First-principles data

Formula & Space group & Method & Result \\
\hline
MoF$_3$ & R$\bar{3}$c & r2SCAN+U & volume of the conventional unit cell (hexagonal axes) 340.6 Å³; number of atoms in the cell 24 \\
AgScZrSe$_4$ & Imma & GGA-PBE & unit cell volume (28 atoms) 717.6 Å³ \\
Co$_{10}$RuB$_3$ & Fm$\bar{3}$m & r²SCAN & unit cell volume (Z = 8) 1114 Å³; volume per atom 9.950 Å³ \\
YFeGeH & P4/nmm & GGA-PBEsol & unit-cell volume 109.8 Å³; number of atoms in the cell 8 \\